Calculated properties

1. monoclinic C10H4Br4N2 (Cc): r2SCAN+rVV10 distance to the convex hull 294 meV/atom, E_coh 4.99 eV per atom, mass density 2.63 g/cm3
2. orthorhombic Ba2AgZn (Amm2): r2SCAN electric field gradient (EFG) Vzz at silver nuclei -8.56 ×10²¹ V/m², EFG asymmetry parameter η at the Ag site 0.62, electric field gradient (EFG) Vzz at zinc nuclei -3.49 ×10²¹ V/m², EFG asymmetry parameter η at the Zn site 0.70, Zn quadrupolar coupling magnitude 10.3 MHz, highest nuclear quadrupole resonance frequency of zinc 2.86 MHz
3. Sr3WN4 (Pmn21), interstitial Sr: HSE06 (remark: further charges may be stable) (+1/+2) level relative to the valence band maximum 2.34 eV, (+1/+2) level's depth below the conduction band minimum 0.79 eV, (0/+1) level relative to the valence band maximum 2.37 eV, donor ionization energy (0/+1) 0.76 eV
4. monoclinic AlTeI (C2/m): r2SCAN+rVV10 average Al Bader charge 2.05 e, average Te Bader charge -1.31 e, average I Bader charge -0.73 e
5. tetragonal Y2Zr (I4/mmm): r2SCAN (remark: metallic, and in good metals electrons carry most of the heat) ratio of bulk to shear moduli (K/G) 1.83, compressional wave velocity 3.74 km/s, transverse acoustic velocity 2.10 km/s, Debye velocity 2.34 km/s, Debye temperature (ΘD) 224 K, minimum lattice thermal conductivity 0.46 W/m·K
6. rhombohedral Tl2AgSn3S8 (R3m): HSE06 computed spin-resolved band gap (one channel) 1.38 eV
7. monoclinic calcium pyroniobate (C2/m): r2SCAN with spin–orbit coupling magnitude of the valence-band spin splitting 0.00 meV, valence-band spin-splitting strength αv 0.00 eV Å, spin-splitting energy ΔE (CB) 0.00 meV, spin-splitting coefficient αCB 0.00 eV Å
8. triclinic Tl6OsF12 (P-1): r2SCAN shortest Os–F bond length 1.89 Å, shortest Tl–F bond length 2.13 Å
9. tetragonal MgPtGa3 (I4mm): PBEsol (remark: without LO-TO splitting) ω_max(Γ) 240 cm⁻¹
10. trigonal Hf3CP2 (P-3m1): r2SCAN volume-normalized absorption cross section of a small nanosphere in water (400–700 nm) 16 μm²/μm³, volume-normalized absorption cross section of a small nanosphere in water (700–1350 nm) 9.6 μm²/μm³
11. trigonal CsLaFeZr6Cl18 (P-31c): r2SCAN+rVV10 hydrostatic pressure coefficient of the energy gap -8.4 meV/GPa, computed dE_g/d ln V 0.18 eV, computed rate of change of the minimum vertical gap with the natural logarithm of volume 0.16 eV, bulk modulus 21.4 GPa
12. tetragonal Co2AgSn (P4/mmm): HSE06 computed Eg 0.00 eV